tungsten dioxydichloride (WO2Cl2) (No. 63)
functional: DFT-LDA
volume: 19 Å³ per atom

NaBaSF (No. 129)
functional: r2SCAN meta-GGA
lowest optical phonon at the zone centre (negative if imaginary): 71.55 cm⁻¹
mean electronic relative permittivity: 3.445
long-wavelength refractive index (mean over directions): 1.856
birefringence (extraordinary less ordinary index): -0.065

SrMg30MnO32 (No. 123)
functional: r2SCAN+U
calculated band gap: 3.4 eV

C4A3 (Ca4Al6O13) (No. 217), silicon substituting for aluminum
functional: DD-RSH-CAM
transition level above valence band (+1/0): 7.82 eV
transition level below conduction band (+1/0): 0.16 eV

Ba2HfS4 (I4/mmm)
functional: r2SCAN+rVV10
isochoric specific heat at 298 K: 0.281 J/(g K)

ZnTi (No. 187)
functional: HSE06 hybrid DFT
remark: doubtful: it includes the strain energy of another functional's geometry
formation energy: 0.0 eV per atom

NiAs-type SnCu, (0001)-plane biaxial strain: +2%
functional: HSE06 hybrid DFT
lowest optical phonon at the zone centre (negative if imaginary): 94.08 cm⁻¹

YZrCu6 (No. 25)
functional: r2SCAN meta-GGA
unscreened plasma energy of free electrons: 3.94 eV
least unscreened plasma energy over polarisations: 3.16 eV
lowest plasmon: 13.74 eV
plasmonic quality −ε1/ε2 at 633 nm: 0.27
sunlight absorbed by an opaque piece: 38 %
daylight through a 10 nm film: 31 %

Ag2CuSn (No. 123)
functional: r2SCAN meta-GGA
elastic constant (C11): 123 GPa
elastic constant (C12): 96.3 GPa
elastic constant (C13): 78.8 GPa
elastic constant (C33): 129 GPa
elastic constant (C44): 29.1 GPa
elastic constant (C66): 42.7 GPa

Pt3Se2 (No. 155)
functional: r2SCAN meta-GGA
electrons per atom (filled shells, Pt 5d): 8.9
band centre from the Fermi level (filled shells, Pt 5d): -3.44 eV
electrons per atom (filled shells, Se 4p): 4.2
band centre from the Fermi level (filled shells, Se 4p): -5.39 eV

Nb5V2Mo4 (No. 12)
functional: r2SCAN meta-GGA
resistivity times mean free path along worst axis: 8.91 ×10⁻¹⁶ Ω m²

BaPdAuGa2 (No. 129)
functional: r2SCAN meta-GGA
permittivity at 633 nm (ε1): -14
permittivity at 633 nm (ε2): 15

Tl2Ag2US4 (No. 12)
functional: r2SCAN meta-GGA
other spins edge below the valence band top: 0.81 eV
other spins edge above the conduction band bottom: 0.18 eV

post-perovskite iron sesquioxide
functional: r2SCAN+U
net magnetic moment: 0.0 μB per atom
experiment: Fe2O3 (γ (spinel structure), Fd-3m): saturation moment per atom = 0.472 μB (1.3 to 4.2 K, ballistic magnetisation)

amorphous SiO2–Al2O3–Y2O3 (64.9 mol% SiO2, 21.6 mol% Al2O3, 13.5 mol% Y2O3)
functional: r2SCAN with HSE06's shift
remark: a learned potential made the glass
calculated Tauc gap: 6.402 eV
refractive index at 633 nm: 1.636

CdCr2TiO6 (No. 146)
functional: HSE06 hybrid DFT
remark: doubtful
hole mass (harmonic mean over directions): 2.668 m_e

GST-124 (GeSb2Te4) (No. 55), (110) facet, Sb termination above 2 Te, from the bulk band edges
functional: r2SCAN+rVV10
surface ionization energy: 4.4 eV

Y3Co4B4C3 (No. 139)
functional: r2SCAN+SOC
orbital moments (spins along c, Co): 0.038 μB
orbital moments (spins along a, Co): 0.062 μB

thallium(I) orthovanadate (Tl3VO4) (No. 44), free holes
functional: r2SCAN+SOC
highest power factor over relaxation time (300 K): 9.4 ×10¹⁰ W/(m K² s)
highest power factor over relaxation time (600 K): 29 ×10¹⁰ W/(m K² s)
highest power factor over relaxation time (900 K): 43 ×10¹⁰ W/(m K² s)

KGd(CO3)2 (No. 15)
functional: r2SCAN meta-GGA
energy above hull: 0.0 meV/atom
cohesive energy: 6.01 eV/atom
density: 3.94 g/cm³

CaNiAl3 (No. 11)
functional: r2SCAN meta-GGA
interband ε2 (3 eV): 14
interband ε2 (5 eV): 6.0

Cd2Hg2STe3 (No. 160), (11-20) facet, 6.7 Å slab
functional: HSEsol
surface ionization energy: 5.7 eV

MgVPd2 (No. 123)
functional: r2SCAN meta-GGA
unscreened plasma energy of free electrons: 3.13 eV
lowest plasmon: 9.26 eV
plasmonic quality −ε1/ε2 at 633 nm: 0.47
sunlight absorbed by an opaque piece: 36 %
daylight through a 10 nm film: 23 %
mean interband ε2 from 800 to 2500 nm: 53

CaIn6Bi2 (No. 12)
functional: r2SCAN+rVV10
volume: 29 Å³ per atom